Computed values

Crystal	Space group	Case	Method	Remark	Result
rhombohedral NaNO3(10-11)/cubic Sr3BiN(110) junction	-	-	r²SCAN+rVV10	-	work of separation 0.707 J/m²; shortest distance across 2.27 Å; interface dipole 1.05 eV
ordered Cs0.75K0.25Au	Im-3m, cubic	-	DFT (r2SCAN)	-	hole mass (harmonic mean over directions) 0.196 m_e; energy of mixing from CsAu and KAu in the Pm-3m structure 19.85 meV/atom
Rb2S4Zn3	Ibam, orthorhombic	at 300 kelvin	DFT (r2SCAN)	-	cubic forces at classical thermal displacements percent of harmonic 24; four phonon percent of heat carrying phonons scattering 15; tunnelling percent of conductivity 13
Ag2AsCuO4	P1, triclinic	hole-type charge carriers	r²SCAN with spin–orbit coupling	The undoped crystal's own electrons and holes change the coefficient by 10 μV/K or more up to 10¹⁸ per cm³ at 300 K, up to 10²⁰ at 600 K and up to 10²¹ at 900 K, and the second set's often at heavier doping and lower temperature too. Those values, of which some even have their sign reversed, hang on the gap, and on giving electrons and holes the same relaxation time. r2SCAN usually makes a gap too narrow. HSE06 gives these bands a gap of 1.07 eV	highest power factor over relaxation time (300 K) 11 ×10¹⁰ W/(m K² s); highest power factor over relaxation time (600 K) 21 ×10¹⁰ W/(m K² s); highest power factor over relaxation time (900 K) 20 ×10¹⁰ W/(m K² s)
LaY2SnC	P4/mmm	-	DFT (r2SCAN)	-	plasma frequency 3.08 eV; rms Fermi velocity 4.43 ×10⁵ m/s; resistivity times mean free path 23.2 ×10⁻¹⁶ Ω m²; lowest plasma frequency 2.91 eV; highest plasma frequency 3.16 eV; resistivity times mean free path along best axis 21.9 ×10⁻¹⁶ Ω m²
LiVO2(TeO3)	P212121	-	r²SCAN with spin–orbit coupling	-	valence spin splitting 0.00 meV; conduction spin splitting 17 meV
ordered Hf0.5Zr0.5AgCuAl	P-4m2, tetragonal	lattice parameters set to HfZrPd2Cu2Al2 values	DFT (r2SCAN)	-	theoretical band gap 0.00 eV
CuP10	P-1	electrons	HSE06 with spin–orbit coupling	-	Seebeck coefficient at 300 K (doping 1e+18 per cm³) -542 μV/K; Seebeck coefficient at 300 K (doping 1e+19 per cm³) -345 μV/K; Seebeck coefficient at 300 K (doping 1e+20 per cm³) -159 μV/K; Seebeck coefficient at 300 K (doping 1e+21 per cm³) -31 μV/K
C11H7ClO3	P-1, triclinic	-	r²SCAN+rVV10	-	electron mass (at 7° from the normal to the bc plane) 24 m_e
La3S6Sc	P3m1, trigonal	-	PET-OMAD-S+D3(BJ) (machine-learned potential)	-	elastic constant C44 32.44 GPa; Poisson's ratio (Hill average) 0.386; longitudinal speed of sound in a polycrystal 4.278 km/s; transverse speed of sound in a polycrystal 1.841 km/s; elastic Debye temperature 217.3 K
InMgNiPt	F-43m, cubic	-	DFT (r2SCAN)	-	interband ε2 (0.5 eV) 22; interband ε2 (0.75 eV) 7.8; interband ε2 (1 eV) 9.1; interband ε2 (1.25 eV) 10; interband ε2 (1.5 eV) 10; interband ε2 (2 eV) 14
RaFAt	P4/nmm	O substituting for F, 1 in 8	DFT (PBEsol)	doubtful: the moment doesn't fit the electron count, so bands are partly filled on this k-mesh	net spin moment of the cell 0.557 μB; largest spin moment on one atom 0.202 μB